1. ordered Hf0.5Zr0.5N in Cm, no. 8: SevenNet-l3i5 (machine-learned potential) unit-cell volume (32 atoms) 382.8 Å³, volume per atom 11.96 Å³
2. Au2InPd2Sb in P-4m2, no. 115: HISS unit-cell volume 124.1 Å³, number of atoms in the cell 6
3. RbTlS in P3m1: PET-OMat-S (machine-learned potential) unit-cell volume (Z = 1) 109.6 Å³
4. TiVGe2 in Pmm2, no. 25: DFT (PBEsol) unit-cell volume (4 atoms) 59.29 Å³, volume per atom 14.82 Å³